Calculated properties

beta-gallium(III) oxide, complex formed by a Zn dopant on a Ga site and a C dopant on an O site by HSE06 hybrid DFT (remark: the host may rearrange around C_O–Zn_Ga(+5); C_O–Zn_Ga(+5) may not be converged; shallow levels aren't counted) => highest stable charge 5 e
CoRhAg2Te8 (C2/m) by DFT (PBEsol) => volume 24.6 Å³/atom
trigonal CoMnO6W (#163), temp. 600 K by r²SCAN+U => frequency below which heat is carried in 100 nm grains (50%) 72 cm-1, frequency below which heat is carried in 100 nm grains (90%) 310 cm-1
5H-AlCaSi (#187) by r2SCAN meta-GGA => highest phonon frequency 458 cm-1, mean phonon frequency 222 cm-1, Debye temperature of the mean phonon frequency 425 K, widest phonon gap 11 cm-1, zero point energy 41.2 meV/atom, isochoric specific heat at 298 K 0.703 J/(g K)